DFT results

trigonal WMoN₂ [P-3m1, #164] was studied in DFT-PBEsol, where its conventional cell volume equals 39.58 Å³, its number of formula units Z equals 1 and its volume per atom equals 9.895 Å³. monoclinic BiBr₃ [C2/m, #12] was studied in r²SCAN+rVV10, where its conventional cell volume equals 564.3 Å³ and its number of formula units Z equals 4. tetragonal Ba₂HfNbO₆ [P4/mmm, #123] was studied in SevenNet-l3i5 (machine-learned potential), where its conventional cell volume equals 146.2 Å³ and its number of formula units Z equals 1. Within DFT-r2SCAN, rhombohedral SrCaTi₂O₆ [R3, #146] is found to have a conventional cell volume (hexagonal axes, 30 atoms) of 378.3 Å³. Within r²SCAN+rVV10, rock-salt LiCl is found to have a conventional cell volume of 131.2 Å³, a number of atoms in the cell of 8 and a volume per atom of 16.40 Å³. tetragonal Zr₄Te₃Se [I4mm, #107] was studied in DFT (LDA), where its conventional cell volume (16 atoms) equals 360.2 Å³ and its volume per atom equals 22.51 Å³. Within DFT-r2SCAN, monoclinic ScBiO₄ [P2/c, #13] is found to have a conventional cell volume of 151.5 Å³ and a number of formula units Z of 2. rhombohedral Sm₂PaPO₄ [R-3m, #166] was studied in DFT-r2SCAN, where its conventional cell volume (hexagonal axes, 24 atoms) equals 387.8 Å³. monoclinic MoPt₃Ni [C2/c, #15] was studied in DFT-PBEsol, where its conventional cell volume equals 282.2 Å³ and its number of formula units Z equals 4. tetragonal Ra₃Ge₄Se [I4/mcm, #140] was studied in r²SCANh, where its conventional cell volume (Z = 4) equals 1086 Å³ and its volume per atom equals 33.94 Å³. Within DFT-PBEsol, monoclinic In₃AsS₃ [P2₁/m, #11] is found to have a conventional cell volume of 319.0 Å³ and a number of atoms in the cell of 14. Within DFT-r2SCAN, monoclinic Bi₄GeSe₃ [P2/c, #13] is found to have a conventional cell volume of 446.3 Å³ and a number of atoms in the cell of 16. Within DFT (LDA), orthorhombic PbTiO₄ [Cmmm, #65] is found to have a conventional cell volume (12 atoms) of 142.6 Å³. Within r²SCAN+D3(BJ), trigonal Ga₂SeS [P-3m1, #164] is found to have a conventional cell volume of 185.1 Å³ and a number of formula units Z of 2. Within DFT-PBEsol, trigonal Te [P3₁21, #152] is found to have a conventional cell volume (3 atoms) of 96.12 Å³. BaTeO3 [P21/m] was studied in DFT-PBEsol, where its conventional cell volume (10 atoms) equals 181.3 Å³. Within PET-MAD-S 1.6 (machine-learned potential), rhombohedral Hg₂AsF [R3m, #160] is found to have a conventional cell volume (hexagonal axes) of 300.0 Å³ and a number of formula units Z of 3. Within DFT-r2SCAN, hexagonal Ni₆PtGa [P-6m2, #187] is found to have a conventional cell volume of 92.16 Å³ and a number of formula units Z of 1. Within MACE-MPA-0 (machine-learned potential), rhombohedral RbBiIn₂I₆ [R3, #146] is found to have a conventional cell volume (hexagonal axes, Z = 3) of 1537 Å³. Within DFT-r2SCAN, monoclinic Li₄US₄ [C2/m, #12] is found to have a conventional cell volume (18 atoms) of 375.1 Å³. Mg3PdNi8 [P-4m2] was studied in DFT-PBEsol, where its conventional cell volume (Z = 1) equals 148.8 Å³. Within r²SCAN+D4, hexagonal MgCl₂ [P6₃mc, #186] is found to have a conventional cell volume (6 atoms) of 133.4 Å³. Within mBEEF, La3In2 [Immm] is found to have a conventional cell volume of 317.8 Å³ and a number of formula units Z of 2. trigonal In₅GaSb₆ [P3m1, #156] was studied in DFT (LDA), where its conventional cell volume equals 394.3 Å³ and its number of atoms in the cell equals 12.